Computed values

We ran PET-OMat-S (machine-learned potential) on tetragonal Ni4Cu3Zn (I4/mmm) and found that its cell volume is 182.7 Å³, its number of atoms in the cell is 16 and its volume per atom is 11.42 Å³.
We ran PBEsol on rhombohedral CSi7 (R3m) and found that its cell volume (hexagonal axes, 24 atoms) is 421.1 Å³.
When monoclinic RbBiGeS4 (P2_1/c) is calculated with RPBE (remark: it relaxed far from the starting structure), the cell volume is 948.1 Å³ and the number of atoms in the cell is 28.
When Ti8SnSi7 (P-1) is calculated with r2SCAN, the cell volume is 493.4 Å³, the number of formula units Z is 2 and the volume per atom is 15.42 Å³.
We ran r2SCAN on hexagonal Mn6PbSn (P-6m2) and found that its cell volume is 139.4 Å³ and its number of atoms in the cell is 8.
When monoclinic BaSrBiTaO6 (P2_1) is calculated with r2SCAN, the cell volume is 307.6 Å³ and the number of atoms in the cell is 20.
We ran r2SCAN on TaO (Pm-3m) and found that its cell volume (6 atoms) is 74.52 Å³ and its volume per atom is 12.42 Å³.
When SrGaSiH (P3m1) is calculated with PET-OMAD-S (machine-learned potential), the cell volume (Z = 1) is 72.16 Å³.
When tetragonal WRu5Al4 (P4/mmm) is calculated with PET-OMat-S (machine-learned potential), the cell volume is 138.8 Å³ and the number of atoms in the cell is 10.
When tetragonal Pt5AlSi (P4/mmm) is calculated with r2SCAN, the cell volume (Z = 1) is 105.5 Å³.
When monoclinic KSbO2 (C2/c) is calculated with PBEsol, the cell volume is 297.0 Å³, the number of formula units Z is 4 and the volume per atom is 18.56 Å³.
When Rb2KTeH (P4/mmm) is calculated with BLYP, the cell volume (Z = 1) is 183.8 Å³.
We ran PBE on BaCaZr2O6 (Amm2) and found that its cell volume is 298.8 Å³ and its number of formula units Z is 2.
When InGaTe3 (Cm) is calculated with LDA, the cell volume (Z = 4) is 592.2 Å³ and the volume per atom is 29.61 Å³.
When tetragonal MoNiCuAl (P4mm) is calculated with AM05, the cell volume is 50.12 Å³ and the number of formula units Z is 1.
We ran r2SCAN on cubic V4C3N (Pm-3m) and found that its cell volume is 71.12 Å³ and its number of formula units Z is 1.
We ran r²SCAN+rVV10 on monoclinic SnRuTeO7 (C2) and found that its cell volume is 450.8 Å³ and its number of formula units Z is 4.
We ran r2SCAN on monoclinic CsAlSnF6 (Cm) and found that its cell volume (18 atoms) is 317.0 Å³ and its volume per atom is 17.61 Å³.
We ran PET-MAD-S 1.6 (machine-learned potential) on double perovskite Ca2LaNbO6 and found that its cell volume (Z = 2) is 277.7 Å³.
When tetragonal FrCdI2Cl (P4/mmm) is calculated with LDA+SOC, the cell volume (5 atoms) is 175.3 Å³.
When orthorhombic CaCu2 (Imma) is calculated with HSE06, the cell volume (12 atoms) is 230.8 Å³.
When HfZr3S8 (Cm) is calculated with PET-OMAD-S+D3(BJ) (machine-learned potential), the cell volume (24 atoms) is 496.9 Å³.
We ran HISS on monoclinic Zr2CoPtSi2 (C2/m) and found that its cell volume (12 atoms) is 183.4 Å³ and its volume per atom is 15.28 Å³.
We ran r2SCAN on Ti5AlSb2 (I4/mcm) and found that its cell volume (32 atoms) is 569.7 Å³.
We ran MACE-MPA-0 (machine-learned potential) on orthorhombic HfTi2N (Cmmm) and found that its cell volume is 119.9 Å³ and its number of atoms in the cell is 8.
We ran r²SCAN+U on triclinic Ba4Mn4VO3(PO4)(P2O7)3 (P1) and found that its cell volume is 591.4 Å³, its number of atoms in the cell is 44 and its volume per atom is 13.44 Å³.
We ran PBEsol on trigonal NaLiTa2O4 (P-3m1) and found that its cell volume is 81.06 Å³ and its number of atoms in the cell is 8.
When MgHgS2 (P3m1) is calculated with PET-OMAD-S (machine-learned potential), the cell volume (4 atoms) is 95.49 Å³.
When NaCl-type HfC is calculated with LDA, the cell volume is 95.77 Å³ and the number of formula units Z is 4.
We ran PBEsol on rhombohedral HgTiO3 (R-3) and found that its cell volume (hexagonal axes) is 366.7 Å³, its number of atoms in the cell is 30 and its volume per atom is 12.22 Å³.
We ran r²SCAN+rVV10 on AgSbS2 (Fdd2) and found that its cell volume (Z = 8) is 690.6 Å³.
We ran r2SCAN on Be3SiO5 (P-1) and found that its cell volume is 489.2 Å³ and its number of atoms in the cell is 54.